Simulation summary

* Y2Ge2O7 (P43212): DFT (r2SCAN) mean Bader charge (Y) 2.30 e, mean Bader charge (Ge) 2.48 e, mean Bader charge (O) -1.36 e
* Sr2HfSnO6 (Fm-3m): DFT (r2SCAN) bulk modulus 172 GPa
* D03 Mg₃Y, neutral vacancy on the magnesium sublattice (VMg) (next to 8 Mg), 32-atom supercell: DFT (r2SCAN) mean outward shift of the defect site's first shell of neighbours -0.139 Å, largest shift of a host atom 0.139 Å
* Ba2Cu2NiF12 (P-1): r²SCAN+U nearest neighbours (Cu–F) 1.86 Å, nearest neighbours (Ni–F) 1.92 Å, nearest neighbours (Ba–F) 2.67 Å